DFT results

We ran r2SCAN+U on Ca2FeOsO6 (R32, no. 155) and found that its conventional cell volume (hexagonal axes) is 690.0 Å³ and its number of formula units Z is 6. When Ni6Ga2Cd (C2/m, no. 12) is calculated with GGA-PBEsol, the unit cell volume is 215.9 Å³ and the number of formula units Z is 2. We ran rev-vdW-DF2 on Re4SeTe7 (P3m1, no. 156) and found that its conventional cell volume is 302.6 Å³ and its number of formula units Z is 1. When LiNbRhIn (F-43m, no. 216) is calculated with GGA-PBEsol, the cell volume V is 246.1 Å³ and the number of atoms in the cell is 16. When Pd16AgAu (C2/m, no. 12) is calculated with r²SCAN, the unit cell volume is 548.2 Å³ and the number of atoms in the cell is 36. When Pd3FeZn2 (P4/mmm, no. 123) is calculated with HSE, the cell volume is 85.95 Å³ and the number of formula units Z is 1. When Nb3TaMo4 (P4/mmm, no. 123) is calculated with r²SCAN, the volume of the conventional unit cell is 133.3 Å³ and the number of formula units Z is 1. When ZrZnSi (P-6m2, no. 187) is calculated with HSE, the cell volume V (Z = 1) is 49.86 Å³. When Cd4SnS5 (I4/mmm, no. 139) is calculated with r²SCAN, the volume of the unit cell is 423.3 Å³, the number of atoms in the cell is 20 and the volume per atom is 21.17 Å³. We ran r²SCAN on Er2Y2Fe2NiCuC4 (P-4m2, no. 115) and found that its unit cell volume (24 atoms) is 367.2 Å³. We ran GGA-PBEsol on Ga3AsSb2 (P3m1, no. 156) and found that its unit cell volume is 160.3 Å³ and its number of atoms in the cell is 6. When BaHfP2O8 (P-3m1, no. 164) is calculated with r²SCAN, the unit cell volume (Z = 1) is 180.3 Å³.